DFT results

formula & symmetry & functional & remark & bulk/shear modulus ratio & longitudinal speed of sound [km/s] & transverse sound velocity [km/s] & mean sound velocity vm [km/s] & Debye characteristic temperature [K] & minimum lattice contribution to the thermal conductivity [W/mK] \\
\hline
Zn2AuSc2 & #107 & r2SCAN & metallic, and in good metals electrons carry most of the heat & 1.96 & 4.57 & 2.52 & 2.80 & 320 & 0.78 \\
Al5Sc & #65 & r2SCAN & metallic, and in good metals electrons carry most of the heat & 1.70 & 7.40 & 4.25 & 4.72 & 549 & 1.3 \\
Al2Pt2PdFeTi2 & #115 & r2SCAN & metallic, and in good metals electrons carry most of the heat & 3.17 & 5.12 & 2.42 & 2.72 & 332 & 0.93 \\
Co6VTi5 & #71 & r2SCAN & metallic, and in good metals electrons carry most of the heat & 1.91 & 6.47 & 3.59 & 4.00 & 505 & 1.4 \\
Ag(VO)2(PO4)2 & P21/c & r2SCAN+U & - & 2.20 & 5.78 & 3.08 & 3.44 & 447 & 1.3 \\
C18H12CuIN6S2 & #2 & r2SCAN+rVV10 & - & 2.59 & 3.12 & 1.57 & 1.76 & 228 & 0.66 \\
C4H12Cl4Se2Te & #14 & r2SCAN+rVV10 & - & 2.24 & 2.72 & 1.44 & 1.61 & 199 & 0.54 \\
Zn3La2Si & #69 & r2SCAN & metallic, and in good metals electrons carry most of the heat & 1.73 & 4.44 & 2.54 & 2.82 & 296 & 0.66 \\
NiSc2GeSi & #12 & r2SCAN & metallic, and in good metals electrons carry most of the heat & 1.66 & 6.56 & 3.79 & 4.21 & 493 & 1.2 \\
CrZnMg14O16 & #47 & r2SCAN+U & - & 1.39 & 9.13 & 5.53 & 6.11 & 862 & 2.5 \\
Zn5TiHf2 & #139 & r2SCAN & metallic, and in good metals electrons carry most of the heat & 2.38 & 4.38 & 2.28 & 2.55 & 301 & 0.78 \\
SnAuMg4 & #166 & r2SCAN & metallic, and in good metals electrons carry most of the heat & 2.38 & 4.08 & 2.12 & 2.37 & 246 & 0.56 \\